{"formula": "ordered Cs₀.₅K₀.₅HBr₂", "sg": "No. 97", "xc": "HSE12s", "remark": "doubtful", "mh* (harmonic average over directions) [m_e]": 1.273}
{"formula": "21R-SiC", "case": "+4.5% shear deformation between [11̄00] and [0001]", "xc": "GFN1-xTB (tight binding)", "mh* (harmonic average over directions) [m_e]": 0.907, "ΔE vs. the undeformed cell [meV per atom]": 8.360, "τ_shear [GPa]": 5.269, "experiment": "unstrained SiC (4H, P63mc): hole mass = 1 m_e (300 K)"}
{"formula": "BeHg2Zn2Te5", "sg": "R3m", "xc": "r2SCAN meta-GGA", "mh* (harmonic average over directions) [m_e]": 0.172}
{"formula": "TlKI₂", "sg": "No. 166", "case": "external pressure of 2 GPa", "xc": "r2SCAN meta-GGA", "mh* (harmonic average over directions) [m_e]": 0.795}
{"formula": "Cs2SiS3", "sg": "C2/m", "case": "+2% uniaxial strain along [100]", "xc": "r2SCAN meta-GGA", "remark": "doubtful", "mh* (harmonic average over directions) [m_e]": 2.260}
{"formula": "AlAsSiS", "sg": "P3m1", "case": "+0.5% biaxial strain in the (0001) plane", "xc": "rev-vdW-DF2", "mh* (harmonic average over directions) [m_e]": 0.416, "median optical excitation energy [eV]": 4.451, "ΔE vs. the undeformed cell [meV per atom]": 0.466, "mean in-plane stress σ∥ (positive = tensile) [GPa]": 0.681}
{"formula": "Ag₂MgSiSe₄", "sg": "No. 121", "xc": "r2SCAN+SOC", "remark": "doubtful", "mh* (harmonic average over directions) [m_e]": 0.391}
{"formula": "CdCu₂GeSSe₃", "sg": "No. 8", "xc": "PBEsol+U", "mh* (harmonic average over directions) [m_e]": 0.182}
{"formula": "ScSiTe3", "sg": "P-31m", "xc": "r2SCAN+D3(BJ)", "mh* (harmonic average over directions) [m_e]": 0.302}
{"formula": "BaSrCdP2", "sg": "Cmc21", "xc": "r2SCAN meta-GGA", "mh* (harmonic average over directions) [m_e]": 0.379}
{"formula": "AlMgAsO", "sg": "No. 29", "xc": "optPBE-vdW", "mh* (harmonic average over directions) [m_e]": 1.039}
{"formula": "ordered Cd₀.₆Zn₀.₄Se₀.₄Te₀.₆", "sg": "No. 160", "xc": "r2SCAN meta-GGA", "mh* (harmonic average over directions) [m_e]": 0.292}
{"formula": "N", "sg": "No. 2", "case": "+1.5% uniaxial strain parallel to [010]", "xc": "DFT-LDA", "mh* (harmonic average over directions) [m_e]": 4.920}
{"formula": "K2CuC2O6", "sg": "Fdd2", "case": "at 9 GPa", "xc": "HISS", "remark": "doubtful: the result may have an error that comes from the set-up or the analysis", "mh* (harmonic average over directions) [m_e]": 3.867}
{"formula": "CdI2-type NiO₂", "case": "+1.6% uniaxial strain parallel to [11̄00]", "xc": "MGGAC", "remark": "doubtful", "mh* (harmonic average over directions) [m_e]": 2.001}
{"formula": "TiBaN₂", "sg": "No. 129", "xc": "MS1", "mh* (harmonic average over directions) [m_e]": 0.882}
{"formula": "PoSbBr", "sg": "No. 156", "xc": "rev-vdW-DF2", "remark": "doubtful: the gap is so narrow that the bands may be inverted", "mh* (harmonic average over directions) [m_e]": 0.130}
{"formula": "Ne", "sg": "No. 229", "xc": "DFT-LDA", "remark": "doubtful", "mh* (harmonic average over directions) [m_e]": 3.638}
{"formula": "TaHfLuO₆", "sg": "No. 102", "xc": "r2SCAN+D3(BJ)-ATM", "mh* (harmonic average over directions) [m_e]": 3.107}
{"formula": "NbScSr₂O₆", "sg": "No. 12", "xc": "DFT (PBEsol)", "remark": "doubtful", "mh* (harmonic average over directions) [m_e]": 2.218}